Simulation summary

[rev-vdW-DF2] AuS2Cl [No. 20]: unit cell volume = 391.4 Å³, number of atoms in the cell = 16
[r²SCAN+rVV10] C8H4F3N [No. 14]: volume of the conventional unit cell (Z = 4) = 680.3 Å³, volume per atom = 10.63 Å³
[LDA] Mg3Ir(CN)3 [P63/m]: unit cell volume (Z = 2) = 249.2 Å³, volume per atom = 12.46 Å³
[r²SCAN] MgNi2H6 [No. 227]: cell volume (Z = 8) = 500.4 Å³
[GGA-PBEsol] MoNb7N8 [No. 47]: unit-cell volume (Z = 1) = 166.7 Å³
[SevenNet-0 (machine-learned potential)] Li2Ga [No. 63]: unit cell volume = 186.0 Å³, number of formula units Z = 4
[r²SCAN] δ3-molybdenum mononitride: unit-cell volume (Z = 8) = 160.6 Å³
[r²SCAN] InBNAs [No. 160]: conventional cell volume (hexagonal axes, Z = 3) = 179.3 Å³, volume per atom = 14.94 Å³
[r²SCAN] SrGdAl3O7 [Cmm2]: volume of the unit cell (Z = 4) = 627.4 Å³
[GGA-PBEsol] Mo2PtRh [No. 123]: unit cell volume = 58.25 Å³, number of formula units Z = 1
[GGA-PBE] In2GaAlP3As [Cm]: unit cell volume = 388.2 Å³, number of formula units Z = 2
[vdW-DF-C09] ScSb3SeTe5 [Pm]: cell volume = 308.8 Å³, number of atoms in the cell = 10
[HSE06] Ga4Se3STe2 [No. 8]: cell volume V (20 atoms) = 574.3 Å³
[r²SCAN] VCr2Pt8 [No. 71]: unit cell volume (Z = 2) = 338.9 Å³
[BEEF-vdW] Sn2CdHgSe4 [No. 6]: unit cell volume = 277.1 Å³, number of atoms in the cell = 8
[r²SCAN] Cd2Sn2As3P [No. 5]: conventional cell volume = 441.6 Å³, number of formula units Z = 2, volume per atom = 27.60 Å³
[PBE+D3(BJ)] rocksalt lithium bromide: cell volume V (Z = 4) = 156.3 Å³
[LDA] YAlSi [No. 63]: cell volume V = 223.3 Å³, number of atoms in the cell = 12
[GFN1-xTB (tight binding)] InGa3N4 [No. 8]: cell volume = 445.1 Å³, number of formula units Z = 4
[SevenNet-0 (machine-learned potential)] Li2BaCaP2 [No. 12]: unit-cell volume = 269.4 Å³, number of formula units Z = 2
[PET-OMAD-S (machine-learned potential)] silicon carbide [No. 8]: cell volume = 176.5 Å³, number of formula units Z = 8
[HSE06] X2-yttrium orthosilicate: unit cell volume = 860.8 Å³, number of atoms in the cell = 64
[r²SCAN+rVV10] Li2MgUTe4 [No. 10]: unit-cell volume (8 atoms) = 219.8 Å³
[GGA-PBE] Sn4Se5S3 [No. 8]: conventional cell volume = 642.5 Å³, number of atoms in the cell = 24
[GGA-PBEsol] Zr2Ru5Si3 [No. 166]: volume of the conventional unit cell (hexagonal axes) = 422.1 Å³, number of formula units Z = 3
[GGA-PBE] Ta2VOs [Fm-3m]: unit cell volume = 253.9 Å³, number of formula units Z = 4, volume per atom = 15.87 Å³
[r²SCAN] PuPdGa [No. 194]: unit cell volume = 120.7 Å³, number of atoms in the cell = 6
[r²SCAN] Lu2WO6 [P2/c]: unit cell volume (Z = 4) = 429.1 Å³
[PBEsol+D3(BJ)] zinc sulfide [No. 136]: unit cell volume = 156.5 Å³, number of atoms in the cell = 8, volume per atom = 19.56 Å³
[r²SCAN] La2TaIr4Ge3 [No. 115]: conventional cell volume (Z = 1) = 190.8 Å³
[rev-vdW-DF2] TiMoSe4 [No. 187]: unit cell volume = 126.9 Å³, number of atoms in the cell = 6
[r²SCAN+rVV10] Cs2AgAuCl6 [I4/mmm]: unit cell volume (20 atoms) = 569.0 Å³